According to r2SCAN+rVV10, Br4 Cl2 Pu1 Rb2 (C2/m, No. 12) has an electron band mass of 37.00 m_0.

At the r2SCAN+D3(BJ) level, CH3Cl (P21/c) (at 2 GPa) shows an electron band mass of 1.28 m_0.